Within r²SCAN, Al4Ta11 (space group P42/mnm) is found to have a unit cell volume (Z = 2) of 519.3 Å³.

Pd6Ba2GeAs (space group R-3m) was studied in HSE12s+SOC, where its unit cell volume (hexagonal axes) equals 654.3 Å³ and its number of formula units Z equals 3.